Computed values

r²SCAN+U predicts that CoF5Sr(11-2) surface in C2/c (outermost layer F, subsurface F, F and Sr) has an occupied surface-state level above the bulk VBM of 0.69 eV, an energy of the lowest unoccupied surface state below the CBM of 0.15 eV and a mean tensile surface stress (τ_11 + τ_22)/2 of 0.6 N/m.
r2SCAN gives SrZn2Ga in Amm2 an electron occupation of the 3d subshell per zinc atom of 10, an occupied Zn 3d band centre relative to E_F of -7.49 eV, an electron occupation of the 4s subshell per gallium atom of 1.5, an occupied Ga 4s band centre relative to E_F of -6.10 eV, an electron occupation of the 4p subshell per gallium atom of 3.1 and an occupied Ga 4p band centre relative to E_F of -2.46 eV.
r2SCAN gives Au2LaSc3 in Pmc2_1 a real part of the dielectric function at 633 nm of -3.1 and an ε″(633 nm) of 15.
HSE06 predicts that silver fluorosulfate in P2_1 has a calculated bandgap of 4.39 eV.
PBEsol gives AgPdZn3 in C2/c (under 7.5 GPa pressure) an atomic volume of 13.7 Å³/atom.
HSE06+SOC predicts that AlAs1−xPx (x = 0.3125)/InxAl1−xP (x = 0.125) (substrate: GaAs(001)) has a CBO (In0.125Al0.875P relative to AlAs0.6875P0.3125) of -0.172 eV, a VBO (AlAs0.6875P0.3125 relative to In0.125Al0.875P) of 0.191 eV, a calculated band gap of AlAs0.6875P0.3125 of 1.930 eV and a calculated band gap of In0.125Al0.875P of 1.949 eV.
r²SCAN+U predicts that AlTiO3 in P1 has a calculated minimum direct energy gap of 1.42 eV.
r2SCAN gives cubic K2O12S3Zn2 a S–O nearest-neighbor distance of 1.47 Å, a Zn–O nearest-neighbor distance of 2.05 Å and a K–O nearest-neighbor distance of 2.83 Å.
r²SCAN+D3(BJ) gives InSc3SeTe5 in R3m (remark: without LO-TO splitting) a maximum zone-center phonon frequency (no LO-TO splitting) of 260 cm⁻¹.
r²SCAN+rVV10 predicts that Ag16Hg8MnSn7Se32 in Cm has an atomic volume of 27.4 Å³/atom.
LAK gives AsLa2Pd2Si in P-6m2 (remark: doubtful: it includes the strain energy of another functional's geometry) an E_f of -1.10 eV per atom.
r2SCAN gives EuMgH4 in Cmc21 an elastic constant C44 of 27.1 GPa, an elastic constant C55 of 49.5 GPa and an elastic constant C66 of 36.0 GPa.